Computed values

Formula & Space group & Theory & Volume of the unit cell (28 atoms) [Å³] \\
\hline
K3SiTe3 & C2/m & r2SCAN+rVV10 & 1024 \\